crystal & space group & method & magnetic moment [μB/formula unit] \\
\hline
Cr2BC & Cmcm & r2SCAN & 1.26 \\
Mn$_{2}$Ni$_{3}$Si$_{3}$ & Pbam, orthorhombic & r2SCAN & 0.00 \\
Mn3PtAs & P-4m2 & rev-vdW-DF2 & 0.00 \\
BaSr$_{2}$CrF$_{8}$ & P$\bar{1}$, triclinic & PBEsol+SOC & 4.00 \\
CaZn$_{2}$ & P6$_{3}$/mmc, hexagonal & r2SCAN & 0.00 \\
Cr$_{2}$Cu$_{3}$Sb$_{4}$ & P6$_{3}$/mmc, hexagonal & r2SCAN & 0.00 \\
La$_{3}$Cu$_{3}$Bi$_{4}$ & I$\bar{4}$3d, cubic & r²SCANh & 0.00 \\
HgZnAs$_{4}$ & Pc, monoclinic & r²SCAN+rVV10 & 0.00 \\